Mg$_2$Mo$_4$NiRh$_5$ (I4/mmm)
functional: LDA (VWN)
calculated band gap: 0.00 eV

Rb$_2$Al$_2$O(OH)$_6$ (Aea2)
functional: DFT-r2SCAN
energy above the ground-state hull: 0.0 meV per atom
E$_{coh}$: 4.41 eV per atom
crystallographic density D$_x$: 2.82 g/cc

cubic LaSe(100)/cubic NbN(100) interface
functional: r²SCAN+rVV10
ideal work of separation: 1.24 J/m2
shortest interfacial contact distance: 2.53 angstrom
V$_{CPD}$: -0.864 eV

ZrNiAl (Pnma)
functional: DFT-r2SCAN
CIE 1976 lightness: 75
a* value: 0.00
CIELAB b*: 3
metric chroma C*$_{ab}$: 3

Ba$_2$Ge (Pnma), germanium-site vacancy ($\mathrm{V_{Ge}}$)
functional: DFT-HSE06
remark: further charges may be stable
(2+/1+) double donor level above the valence band: 0.30 eV
(2+/1+) double donor level below the conduction band: 0.01 eV
(1+/0) donor level above the valence band: 0.31 eV
donor ionization energy (1+/0): 0.00 eV

Rb$_4$Ba$_6$Ni$_5$Ir$_5$O$_{30}$ (R$\bar{3}$m)
functional: DFT-r2SCAN
remark: the magnetic order is undecided
magnetic moment per atom: 0.29 μ_B/atom

Nb2IrPt5 (I4/mmm), -2% uniaxial strain along [100]
functional: DFT-HSE06
DOS within ~0.2 eV of E$_F$: 0.682 states/eV per atom
elastic strain energy: 6.710 meV per atom
longitudinal stress in uniaxial tension (+) or compression (−): -7.570 GPa

TiRuRhZn (F$\bar{4}$3m)
functional: DFT-r2SCAN
Zn 3d electron count per atom (filled states): 9.9
centroid of the occupied Zn 3d PDOS (E$_F$ = 0): -6.73 eV